DFT (r2SCAN) predicts that K$_2$TeOF$_4$ [No. 63] has a volume of the conventional unit cell of 554.4 Å³ and a number of formula units Z of 4.
DFT (r2SCAN) gives strontium ye'elimite (Sr$_4$Al$_6$O$_{12}$(SO$_4$)) [No. 217] a unit cell volume of 855.4 Å³ and a number of atoms in the cell of 54.
r2SCAN+D3(BJ) predicts that Ta$_2$SnS$_6$ [No. 2] has a unit cell volume (18 atoms) of 396.9 Å³.
r2SCAN+rVV10 gives AcO [No. 156] a unit cell volume of 411.7 Å³, a number of atoms in the cell of 18 and a volume per atom of 22.87 Å³.
DFT (PBEsol) predicts that MgRh$_4$O$_8$ [No. 160] has a unit-cell volume (hexagonal axes, 39 atoms) of 454.9 Å³ and a volume per atom of 11.66 Å³.
DFT (r2SCAN) gives NbRu$_2$Co [No. 25] a unit-cell volume of 109.0 Å³, a number of atoms in the cell of 8 and a volume per atom of 13.62 Å³.
DFT (r2SCAN) predicts that NaCrH$_4$ [No. 8] has a volume of the unit cell of 243.6 Å³, a number of formula units Z of 4 and a volume per atom of 10.15 Å³.
DFT (PBEsol) predicts that Sc6In2N [Fm-3m] has a cell volume of 706.1 Å³ and a number of atoms in the cell of 36.
OFR2 predicts that Ta$_3$Au [No. 123] has a conventional cell volume of 70.01 Å³ and a number of formula units Z of 1.
DFT (PBEsol) gives TiMoC$_2$ [No. 123] a unit cell volume of 39.86 Å³ and a number of atoms in the cell of 4.
DFT (r2SCAN) gives NbMo$_3$N$_4$ [No. 10] a unit cell volume (Z = 1) of 81.60 Å³.
DFT (r2SCAN) gives VAl$_4$C$_4$ [No. 11] a unit cell volume of 197.3 Å³ and a number of formula units Z of 2.
Stillinger-Weber (force field) predicts that wurtzite mercuric telluride has a volume of the unit cell (Z = 2) of 134.8 Å³.
DFT (r2SCAN) gives K$_4$BN$_2$Cl [No. 2] a conventional cell volume (Z = 1) of 185.4 Å³.
hybrid DFT (HSE06) gives Fe$_3$GaZn$_2$ [No. 191] (remark: not the ground state) a cell volume (Z = 1) of 98.31 Å³.
DFT (r2SCAN) gives BiAlBr6 [R-3] a cell volume (hexagonal axes) of 709.5 Å³, a number of atoms in the cell of 24 and a volume per atom of 29.56 Å³.
DFT (PBE) predicts that CoNiAl$_2$ [No. 123] has a unit cell volume (4 atoms) of 47.63 Å³.
Stillinger-Weber (force field) gives ordered ZnSe$_{0.5}$Te$_{0.5}$ [No. 160] a cell volume (hexagonal axes) of 307.7 Å³ and a number of atoms in the cell of 12.
PET-OMAD-S (machine-learned potential) predicts that Ga$_3$PAs$_2$ [No. 156] has a unit-cell volume (6 atoms) of 130.8 Å³ and a volume per atom of 21.80 Å³.
DFT (PBEsol) gives YFe$_2$Si$_2$ [No. 139] a conventional cell volume (10 atoms) of 144.8 Å³.
DFT (r2SCAN) gives Y$_3$NiAl$_2$ [No. 62] a unit cell volume (Z = 4) of 569.8 Å³.
PBE+U gives BaY2MnO5 [I4/mcm] a unit cell volume of 513.7 Å³ and a number of atoms in the cell of 36.
DFT (r2SCAN) predicts that NaAlAsH [No. 186] has a unit-cell volume of 149.0 Å³, a number of formula units Z of 2 and a volume per atom of 18.63 Å³.
PET-OMAD-S (machine-learned potential) gives IrAsTe [No. 198] a cell volume of 236.3 Å³ and a number of atoms in the cell of 12.